First-principles data

compound, space group, system, functional, Curie-Weiss temperature Θ_CW from force-theorem exchange parameters [K], width of the magnon spectrum from force-theorem calculations [meV], force-theorem spin wave stiffness coefficient [meV Å²]
cubic cesium calcium chromium iodide (Cs4CaCr3I12), Im-3, transition: Curie, PBE force theorem, 405, 103, 305